PET-OMat-S (machine-learned potential) predicts that cubic indium (In) (space group Pm$\bar{3}$m) has a unit cell volume of 30.34 Å³ and a number of atoms in the cell of 1. DFT (r2SCAN) predicts that hexagonal GdV$_6$Sn$_6$ (space group P6/mmm) has a unit cell volume (Z = 1) of 249.2 Å³. DFT (r2SCAN) gives tetragonal Li$_2$AcInO$_4$ (space group I$\bar{4}$2m) a unit cell volume (Z = 2) of 210.7 Å³ and a volume per atom of 13.17 Å³. rVV10 predicts that cubic rubidium sulfide has a unit cell volume of 464.5 Å³ and a number of atoms in the cell of 12.